Q: What does r2SCANh give for Bi7Cd16AlSb8O48 in R3?
A: The total magnetic moment is 0.00 μB/formula unit.

Q: What does GGA-PBEsol give for tetragonal La1 N4 Y3 in P4/nmm, tetragonal?
A: The total magnetic moment is 0.00 μB/formula unit.

Q: What does r²SCAN give for orthorhombic Co1 F5 K1 Pt1 in Imma, orthorhombic?
A: The total magnetic moment is 0.00 μB/formula unit.

Q: What does HSE06+D3 give for tetragonal Al1 As2 Sc1 in I-42d, tetragonal?
A: The total magnetic moment is 0.00 μB/formula unit.

Q: What does r²SCAN give for cubic Al2 O1 Ti3 in P4_132, cubic?
A: The total magnetic moment is 0.00 μB/formula unit.

Q: What does r²SCAN give for low-temperature monoclinic BaBiO3 in P21/c?
A: The total magnetic moment is 0.00 μB/formula unit.

Q: What does r²SCAN give for orthorhombic Co2 Ir1 W1 in Cmcm, orthorhombic (remark: other calculations of this phase find no net moment)?
A: The total magnetic moment is 1.67 μB/formula unit.

Q: What does r2SCAN+rVV10 give for ScUBr6 in C2/m?
A: The total magnetic moment is 0.00 μB/formula unit.

Task: estimate the r2SCAN+rVV10 result for orthorhombic Cd2 Ge4 Mn3 Re3 in Cmmm, orthorhombic (remark: another spin order may be lower).
Answer: total magnetic moment 10.30 μB/formula unit

Task: estimate the HSE06 result for monoclinic Mo1 S4 Se2 Sn2 in C2/m, monoclinic (remark: another spin order may be lower).
Answer: total magnetic moment 2.00 μB/formula unit

Q: What does r2SCAN+rVV10 give for tetragonal CoCl2 (cobalt chloride) in P4_2/nmc, tetragonal?
A: The total magnetic moment is 0.00 μB/formula unit.

Q: What does r²SCAN give for tetragonal Ag1 Te2 Y1 in P-42_1m, tetragonal?
A: The total magnetic moment is 0.00 μB/formula unit.